Computed values

| Compound | Symmetry | Case | Functional | Remark | Result |
|---|---|---|---|---|---|
| tetragonal CaY2MgO | P4/mmm, No. 123 | - | DFT (r2SCAN) | - | E_f -1.25 eV/atom |
| monoclinic CoTi2Se4 | C2/m, No. 12 | - | PBEsol+DMFT | - | theoretical energy gap 0.00 eV |
| ordered zinc-blende In0.5Ga0.5As | - | Ru_{i} migration, +1 charge state, unpaired electrons: 1 | RPA+ on HSE06's orbitals | The search reached its limit of time before it had tried every likely hop, so a lower path is likelier than usual; The program warned of gap_may_close | diffusion barrier in the (0 0 1) plane 0.58 eV |
| orthorhombic K2NaAlP2 | Ibam, No. 72 | holes | HSE06 with spin–orbit coupling | - | Seebeck coefficient (1e+18 cm⁻³ doping, 600 K) 702 μV/K; Seebeck coefficient (1e+19 cm⁻³ doping, 600 K) 504 μV/K; Seebeck coefficient (1e+20 cm⁻³ doping, 600 K) 306 μV/K; Seebeck coefficient (1e+21 cm⁻³ doping, 600 K) 124 μV/K |
| monoclinic InGaZnO4 | P2/m, No. 10 | vacancy–zinc complex (V_{In}–Zn_{Ga}), atomically ordered alloy | hybrid DFT (HSE06) | Zn_Ga–v_In(-4) can rearrange into a lower defect; Zn_Ga–v_In(-4) may not be converged; Zn_Ga–v_In can rearrange into a lower defect; shallow levels aren't counted | lowest stable charge state q_min -4 e |
| orthorhombic PbTi2O5 | Pmmn, No. 59 | - | DFT (r2SCAN) | - | temperature derivative of the valence band maximum energy at 300 K without thermal expansion 0.53 meV/K; shift of the valence band top due to zero-point vibrations in a fixed cell 255 meV; electron–phonon renormalisation of the valence band maximum at 300 K with fixed lattice parameters 351 meV |
| film of Nb3B4 (001) on Al (100) | - | - | r2SCAN+rVV10 | - | separation work 3.43 J/m^2; shortest interatomic distance across the interface 2.65 Å; contact potential difference -0.0603 eV |
| Ba3Sr4O7 | Immm | - | DFT (r2SCAN) | - | lowest q = 0 optical phonon frequency ν_opt (minus sign if imaginary) 55.21 cm⁻¹; direction-averaged optical dielectric constant 3.699; long-wavelength index of refraction (isotropic average) 1.923 |